Simulation summary

| Crystal | Space group | Case | Method | Remark | Result | observed |
|---|---|---|---|---|---|---|
| Mg₇In₅ | #12 | - | r²SCAN with the coupling to phonons | - | linear specific heat coefficient γel (r2SCAN, incl. any SOC correction) 17.03 mJ/(mol K²) | - |
| trigonal Rb₂GeF₆ | - | - | r2SCAN | - | root-mean-square displacement of rubidium along the c axis at 298 K 0.149 Å; u_rms of Rb perpendicular to c at 298 K 0.126 Å; root-mean-square displacement of germanium along the c axis at 298 K 0.117 Å; u_rms of Ge perpendicular to c at 298 K 0.102 Å; root-mean-square displacement of fluorine along the c axis at 298 K 0.151 Å; u_rms of F perpendicular to c at 298 K 0.136 Å | - |
| trechmannite AgAsS₂ | - | mobile electrons | r²SCAN + SOC | - | peak relaxation-time-normalized power factor at 300 K 17 ×10¹⁰ W/(m K² s); peak relaxation-time-normalized power factor at 600 K 21 ×10¹⁰ W/(m K² s); peak relaxation-time-normalized power factor at 900 K 20 ×10¹⁰ W/(m K² s) | - |
| amorphous Ge50Si11Te39 | - | - | r²SCAN+rVV10 | a learned potential made the glass; this method failed its lab check; its conductivities tend to be low | thermal conductivity at 100 K from Allen-Feldman theory 0.159 W m⁻¹ K⁻¹; thermal conductivity at 150 K from Allen-Feldman theory 0.169 W m⁻¹ K⁻¹; thermal conductivity at 200 K from Allen-Feldman theory 0.174 W m⁻¹ K⁻¹; thermal conductivity at 250 K from Allen-Feldman theory 0.176 W m⁻¹ K⁻¹; thermal conductivity at 400 K from Allen-Feldman theory 0.178 W m⁻¹ K⁻¹; thermal conductivity at 500 K from Allen-Feldman theory 0.179 W m⁻¹ K⁻¹ | - |
| Rb₂AgAs₃Se₆ | #14 | Ag-on-As antisite defect, lattice site 4e (0.28, 0.09, 0.65), growth environment where the defect forms most readily | r²SCAN+rVV10 with HSE06 band edges | - | E_f(q = +2, EF = E_VBM) 1.66 eV; E_f(q = +1, EF = E_VBM) 1.10 eV; E_f(q = 0, EF = E_VBM) 1.20 eV; E_f(q = -1, EF = E_VBM) 1.81 eV; E_f(q = -2, EF = E_VBM) 2.96 eV; E_f(q = -4, EF = E_VBM) 7.36 eV | - |
| BeGeAsP | #24 | free holes | r²SCAN + SOC | The undoped crystal's own electrons and holes change the coefficient by 10 μV/K or more up to 10¹⁸ per cm³ at 900 K, and the second set's often at heavier doping and lower temperature too. Those values hang on the gap, and on giving electrons and holes the same relaxation time. r2SCAN usually makes a gap too narrow. HSE06 gives these bands a gap of 1.32 eV | peak relaxation-time-normalized power factor at 300 K 10 ×10¹⁰ W/(m K² s); peak relaxation-time-normalized power factor at 600 K 34 ×10¹⁰ W/(m K² s); peak relaxation-time-normalized power factor at 900 K 66 ×10¹⁰ W/(m K² s) | - |
| ZnAl₄As₄Se | #160 | - | r2SCAN | - | shear modulus 42 GPa; Young's modulus E 105 GPa | - |
| CaMnSi₂O₆ | #15 | - | r2SCAN | - | mass density 3.56 g/cc; energy relative to the most stable decomposition products -1 meV/atom; atomization energy per atom 6.11 eV per atom | density 3.6 g/cm³ (johannsenite) |
| Fe₃Rh (101̄2) | #187 | - | r2SCAN | - | surface energy σ 2.0 J/m^2 | - |
| LaBrI₂ (001) | #11 | t_film = 22.5 Å | SOGGA | - | E_vac − E_CBM 3.9 eV | - |
| CaY₁₄HfON₁₅ | #51 | - | r²SCAN+rVV10 | - | net magnetization 0.0 μB/atom | - |
| NaLiInGaS₄ | #1 | - | PBEsol | - | E − E(I4̄ ordering) 71.37 meV/atom | - |